Simulation summary

| compound | symmetry | method | result |
|---|---|---|---|
| 1T-palladium diselenide | P-3m1 | MACE-MPA-0 (machine-learned potential) | unit cell volume 61.22 Å³; number of atoms in the cell 3 |
| SrCaNCl | P-6m2 | r2SCAN | unit cell volume 167.7 Å³; number of atoms in the cell 8 |
| AuAg3 | P63/mmc | PBEsol | unit cell volume 133.9 Å³; number of atoms in the cell 8; volume per atom 16.74 Å³ |
| indium telluride In<sub>2</sub>Te | P-3m1 | r²SCAN+rVV10 | volume of the unit cell (3 atoms) 90.42 Å³ |